Simulation summary

MgAl2C2 (0001) deposited on Bi2Te3 (0001) by r²SCAN+rVV10 → work of interfacial separation 0.43 J/m², shortest interatomic distance across the interface 3.00 Å
Sr3Sn2O7 (100) deposited on ScF3 (100) by r²SCAN+rVV10 → work of interfacial separation 1.76 J/m², shortest interatomic distance across the interface 2.08 Å, interface dipole Δ -3.96 eV
CsPbCl3 (110) deposited on HoAuSn (110) by r²SCAN+rVV10 → work of interfacial separation 1.04 J/m², shortest interatomic distance across the interface 2.62 Å, interface dipole Δ 0.29 eV
AlSb (110) deposited on BaCeO3 (010), fit 4 by r²SCAN+rVV10 → work of interfacial separation 0.948 J/m², shortest interatomic distance across the interface 1.76 Å, interface dipole Δ 2.61 eV
La2BiO2 (103) deposited on GaAs (110) by r²SCAN+rVV10 (remark: this method failed a lab check: work of separation) → work of interfacial separation 0.739 J/m²
LiC (112) deposited on LiCl (100), fit 2 by r²SCAN+rVV10 → work of interfacial separation 0.289 J/m², shortest interatomic distance across the interface 2.23 Å, interface dipole Δ 0.220 eV
monoclinic MoO2 (010) deposited on LaMg (111) by r²SCAN+rVV10 → work of interfacial separation 3.59 J/m², shortest interatomic distance across the interface 2.01 Å, contact potential difference Φ(MoO2) − Φ(LaMg) 3.58 eV
AlSb (110) deposited on cubic CdS (110) by r²SCAN+rVV10 → work of interfacial separation 1.44 J/m², shortest interatomic distance across the interface 2.30 Å, interface dipole Δ 0.00945 eV
LuVO4 (100) deposited on hexagonal MoTe2 (0001) by r²SCAN+rVV10 → work of interfacial separation 0.380 J/m², shortest interatomic distance across the interface 3.13 Å, interface dipole Δ 0.220 eV
Cmcm V2B3(010) on Pnma IrGe(001) by r²SCAN+rVV10 → work of interfacial separation 4.24 J/m², shortest interatomic distance across the interface 2.30 Å, contact potential difference Φ(V2B3) − Φ(IrGe) -0.440 eV
Fd-3m ZrMo2(110) on Fm-3m Cs2SnCl6(110) by r²SCAN+rVV10 (remark: this method failed a lab check: work of separation) → work of interfacial separation 1.78 J/m²
YbHg (111) deposited on Ru (0001) by r²SCAN+rVV10 → work of interfacial separation 2.65 J/m², shortest interatomic distance across the interface 2.77 Å, contact potential difference Φ(YbHg) − Φ(Ru) -1.72 eV